delafossite AgAlO2 (space group R-3m, no. 166); r2SCAN; Fröhlich coupling constant αh: 1.8; Fröhlich coupling constant αe: 1.0
ordered InAs0.5P0.5 (space group I-42d, no. 122); r2SCAN; Fröhlich coupling constant αh: 0.25; Fröhlich coupling constant αe: 0.079
ordered MoTe0.5S1.5 (space group P3m1, no. 156); r2SCAN; Fröhlich coupling constant αh: 0.072; Fröhlich coupling constant αe: 0.060